Q: What does GGA-PBE give for La2CuSbS5 in Ima2, No. 46?
A: The magnetic moment is 0.00 μB/formula unit.

Q: What does r2SCAN+rVV10 give for BOF in P212121?
A: The net moment is 0.00 μB/formula unit.

Task: estimate the r²SCAN result for monoclinic Ca2Nb2O7.
Answer: net moment m per formula unit 0.00 μB

Task: estimate the r2SCAN+rVV10 result for Cs4KBi4 in C2/m, No. 12.
Answer: total magnetic moment 0.00 μB per formula unit